First-principles data

Q: What does hybrid DFT (HSE06) give for CoNi2RuSi8 in R-3m?
A: The unit-cell volume (hexagonal axes, 36 atoms) is 473.6 Å³.

Task: estimate the r2SCAN+rVV10 result for CdRbSbTe3 in Cmc2_1.
Answer: unit-cell volume 840.5 Å³ and number of formula units Z 4

Q: What does PBE+D3(BJ) give for AuCuO4 in Amm2?
A: The unit-cell volume is 135.4 Å³ and the number of atoms in the cell is 12.

Q: What does DFT (LDA) give for sulvanite-type Cu3NbTe4?
A: The unit-cell volume (8 atoms) is 192.6 Å³ and the volume per atom is 24.07 Å³.